Simulation summary

Cu2In (space group Cmcm)
functional: PET-MAD-S 1.6 (machine-learned potential)
volume of the conventional unit cell (12 atoms): 178.4 Å³

Fe2SiSn2 (space group Cmme)
functional: r2SCAN
volume of the conventional unit cell: 346.4 Å³
number of formula units Z: 4